Simulation summary

NbFe$_{6}$Ge$_{6}$ in Immm; r2SCAN; bulk modulus 146 GPa